DFT results

With r²SCAN, we obtain for NaTi2N3 (space group I4/mmm) (remark: or more) an electron effective mass in the heaviest direction of 50 m_e.
With PBE, we obtain for orthorhombic Cs$_{2}$GeI$_{4}$ (space group Cmcm) (remark: or more) an electron effective mass in the heaviest direction of 50 m_e and a hole effective mass in the heaviest direction of 50 m_e.
Calculations on Ba2CrSe2Br2 (space group I4/mmm) with r2SCAN+rVV10 (remark: or more) yield an electron effective mass in the heaviest direction of 50 m_e.
With r2SCAN+rVV10, we obtain for orthorhombic Na$_{2}$GeSeCl$_{2}$ (space group Pmn2$_{1}$) (remark: or more) an electron effective mass in the heaviest direction of 50 m_e and a hole effective mass in the heaviest direction of 50 m_e.
With r²SCAN, we obtain for monoclinic Tl$_{2}$Ti$_{4}$O$_{9}$ (space group C2/m) (remark: or more) an electron effective mass in the heaviest direction of 50 m_e.
With r2SCAN+D4, we obtain for tetragonal ZnWO$_{2}$Cl$_{4}$ (space group I-4m2) (remark: or more) an electron effective mass in the heaviest direction of 50 m_e.
With a calculation of effective masses (r2SCAN on HSE06's structure, without spin-orbit coupling), we obtain for TlPb2Ta3O10 (space group P4/mmm) (remark: or more) an electron effective mass in the heaviest direction of 50 m_e.
Calculations on orthorhombic Sr$_{3}$Sc$_{2}$O$_{5}$I$_{2}$ (space group Cmcm) with r²SCAN (remark: or more) yield an electron effective mass in the heaviest direction of 50 m_e and a hole effective mass in the heaviest direction of 50 m_e.